DFT results

| Crystal | Symmetry | Method | Result |
|---|---|---|---|
| MnZr2TaO8 | C2/m | r2SCAN+U | mean Bader charge on manganese atoms 1.88 e; mean Bader charge on zirconium atoms 2.71 e; mean Bader charge on tantalum atoms 3.07 e; mean Bader charge on oxygen atoms -1.30 e |
| BaCu3Ga2 | Cmcm, orthorhombic | DFT (r2SCAN) | mean Bader charge on barium atoms 1.20 e; mean Bader charge on copper atoms -0.36 e; mean Bader charge on gallium atoms -0.06 e |
| zirconium silicon selenide (ZrSiSe) | P4/nmm, tetragonal | DFT (r2SCAN) | mean Bader charge on zirconium atoms 1.71 e; mean Bader charge on silicon atoms -0.63 e; mean Bader charge on selenium atoms -1.09 e |
| La2Ag3Sn2 | C2/m, monoclinic | DFT (r2SCAN) | mean Bader charge on lanthanum atoms 1.46 e; mean Bader charge on silver atoms -0.52 e; mean Bader charge on tin atoms -0.68 e |